First-principles data

| crystal | symmetry | system | functional | remark | result |
|---|---|---|---|---|---|
| Y(CH<sub>3</sub>ON)<sub>2</sub>(HCO<sub>2</sub>)<sub>3</sub> | C2, monoclinic | - | r2SCAN | - | mean on site force constant (N) 902 N/m; mean on site force constant (H) 239 N/m; mean on site force constant (Y) 228 N/m; mean on site force constant (C) 940 N/m; mean on site force constant (O) 427 N/m |
| RaVSe<sub>3</sub> | Cmc2<sub>1</sub>, orthorhombic | - | r²SCAN+rVV10 | - | volume 26.0 Å³/atom |
| K<sub>3</sub>Cu<sub>2</sub>CrCl<sub>9</sub> | C2/m, monoclinic | - | r²SCAN+U | - | electrons per atom (filled shells, K 3p) 6.0; band centre from the Fermi level (filled shells, K 3p) -12.35 eV; electrons per atom (filled shells, Cu 3d) 9.6; band centre from the Fermi level (filled shells, Cu 3d) -2.49 eV; electrons per atom (filled shells, Cr 3d) 4.4; band centre from the Fermi level (filled shells, Cr 3d) -2.58 eV |
| Ca3TeSe2 | P21/m | - | r2SCAN | - | density 3.99 g/cm³; energy above competing phases 20 meV/atom; cohesive energy 4.43 eV/atom |
| CrRu2Rh6 | C2/m | +2.4% biaxial strain in the (001) plane | PBEsol | - | volume 13.7 Å³/atom |
| ordered CaZr<sub>0.5</sub>Ti<sub>0.5</sub>SiO<sub>5</sub> | P-1, triclinic | - | HSE06 | - | theoretical band gap 5.02 eV |
| (100) CuClI surface | P-1, triclinic | 8.1 Å film | HISS | - | theoretical band gap 0.00 eV |
| Pt(111)/BeO(10−10) | - | - | r²SCAN+rVV10 | - | spacing 2.32 Å |
| (001) Ba<sub>5</sub>Cd<sub>2</sub>Sb<sub>4</sub>O<sub>2</sub> surface | C2/m, monoclinic | terminated by Cd over Sb, from the bulk band edges | r²SCAN+rVV10 | - | surface electron affinity 3.72 eV |
| ThGaSi | P6/mmm, hexagonal | - | r2SCAN | - | net moment 0.00 μB/atom |
| Co<sub>2</sub>Ni | Pnma, orthorhombic | - | EAM (force field) | - | shear modulus (Hill average) 69.46 GPa; Young's modulus (Hill average) 184.5 GPa; highest zone-centre vibration of the computed cell 317.4 cm⁻¹; Poisson's ratio (Hill average) 0.328; longitudinal speed of sound in a polycrystal 5.544 km/s; transverse speed of sound in a polycrystal 2.805 km/s |
| Ca<sub>3</sub>Pt<sub>4</sub>Sn<sub>4</sub> | I-43m, cubic | - | r2SCAN | - | states at the Fermi level per eV per atom of its element (Ca 3d) 0.45; states at the Fermi level per eV per atom of its element (Pt 5d) 0.34; states at the Fermi level per eV per atom of its element (Sn 5s) 0.029; states at the Fermi level per eV per atom of its element (Sn 5p) 0.53 |
| LiYbF<sub>4</sub> | I4<sub>1</sub>/a, tetragonal | at 600 K | r2SCAN | - | lattice thermal conductivity 2.7 W/(m K); isotopically pure lattice thermal conductivity 2.7 W/(m K); lattice thermal conductivity in 100 nm grains 2.2 W/(m K); lattice thermal diffusivity 0.80 mm²/s; isochoric heat capacity 3.43 MJ/(m³ K); heat capacity weighted anharmonic linewidth percent of frequency 5.5 |
| Zr<sub>3</sub>Co<sub>2</sub>Al<sub>5</sub> | P4/mbm, tetragonal | - | r2SCAN | - | elastic constant (C11) 244 GPa; elastic constant (C12) 76.4 GPa; elastic constant (C13) 84.4 GPa; elastic constant (C33) 248 GPa; elastic constant (C44) 111 GPa; elastic constant (C66) 72.8 GPa |
| Cu<sub>6</sub>Se<sub>2</sub>S | C2/m, monoclinic | - | r2SCAN | - | colour CIELAB (L*) 71; colour CIELAB (a*) -5; colour CIELAB (b*) 4; colour CIELAB (C*) 7 |
| scheelite-type ZrGeO<sub>4</sub> | - | - | revPBE | - | elastic constant C33 248 GPa; elastic constant C44 58.0 GPa; elastic constant C66 89.9 GPa |
| Mg<sub>2</sub>CrF<sub>6</sub> | P4<sub>2</sub>/mnm, tetragonal | - | r²SCAN+U | - | distance to the next valence band of its spin 0.00 eV |
| alpha-SrSiO<sub>3</sub> | - | Sc substituting for Sr (site 1 of 2), 1 in 6 | PBEsol | - | substitution energy 2.35 eV |
| TiCrRuAl | F-43m, cubic | - | r2SCAN | - | effective density of valence states at 300 K 9.8e+18 per cm³; distance to the next valence band of its spin 0.00 eV; distance to the valence top of the other spin 0.64 eV |
| Cu3NbSe3Te | R3m | - | PET-OMAD-S (machine-learned potential) | - | bulk modulus 38 GPa |
| Bi<sub>2</sub>PdZrO<sub>6</sub> | C2, monoclinic | Bi vacancy, in the growth that favours it most | r²SCAN with HSE06 band edges | further charges may be stable | formation energy with Fermi level at valence band top (charge -3) 4.40 eV |
| Cu<sub>2</sub>CdIn<sub>2</sub>Se<sub>5</sub> | Cm, monoclinic | temperature: 300 | Boltzmann equation in the hybrid HSE06 | - | mean lattice thermal conductivity at 300 K by the Boltzmann equation in HSE06 4.50 W/(m K); lattice thermal conductivity in its worst direction at 300 K by the Boltzmann equation in HSE06 4.24 W/(m K); ratio of the best direction's lattice thermal conductivity to the worst's at 300 K by the Boltzmann equation in HSE06 1.18; mean width of the phonons, as a share of their frequency, at 300 K by the Boltzmann equation in HSE06 3.87 %; share of the lattice thermal conductivity that is tunnelling between modes at 300 K by the Boltzmann equation in HSE06 3.22 % |
| Ti<sub>2</sub>VO<sub>4</sub> | Fdd2, orthorhombic | - | spin-polarised G0W0 from HSE06 (with PBEsol+U's spin-orbit coupling added) | - | splitting of the conduction edge between the spins by G0W0 from HSE06 with spin-orbit coupling 0.55 eV; band gap by G0W0 from HSE06 with spin-orbit coupling 1.44 eV; margin from the conduction edge up to the lowest empty d level by G0W0 from HSE06 with spin-orbit coupling 0.00 eV |
| Sb4O4(SO4)(OH)2 | Pca21 | Sb vacancy, site 4a at 0.1 0.41 0.16 | r²SCAN with HSE06 band edges | - | transition level above valence band (-2/-3) 1.62 eV; transition level below conduction band (-2/-3) 3.03 eV |